## rhombohedral Sr2CuRuO6 (space group R-3, no. 148)
r2SCAN meta-GGA results
volume: 11.9 Å³ per atom

## trigonal CaGa4As4 (space group P-3m1, no. 164)
DFT (PBE) results
volume: 23.8 Å³ per atom